Q: What does PBEsol give for LiFeSeS (space group I2₁2₁2₁) (remark: not the ground state; doubtful)?
A: The bulk modulus is 47 GPa.

Task: estimate the r2SCAN result for GaPO₄ (space group Cc).
Answer: bulk modulus 40 GPa

Q: What does r2SCAN give for UBC (space group Cmcm)?
A: The bulk modulus is 187 GPa.

Task: estimate the HSE06 result for ZrZnCoAl (space group F-43m).
Answer: bulk modulus 149 GPa

Task: estimate the r2SCAN result for La₄PdS₇ (space group C2/m).
Answer: bulk modulus 67 GPa

Task: estimate the r2SCAN result for ScAg₂ (space group I4/mmm).
Answer: bulk modulus 99 GPa

Task: estimate the r2SCAN result for Ba₃Si₆O₉N₄ (space group P3).
Answer: bulk modulus 93 GPa

Q: What does r2SCAN give for LuYO₂(O₂) (space group Cm)?
A: The bulk modulus is 165 GPa.

Q: What does r2SCAN give for SmRuAsO (space group P4/nmm)?
A: The bulk modulus is 113 GPa.

Q: What does r2SCAN give for LiWSbO₆ (space group Pbcn)?
A: The bulk modulus is 92 GPa.

Q: What does r2SCAN give for Ti₃Fe₄Si₄ (space group Immm)?
A: The bulk modulus is 152 GPa.

Task: estimate the PBEsol result for VCu₂ (space group Cmcm).
Answer: bulk modulus 183 GPa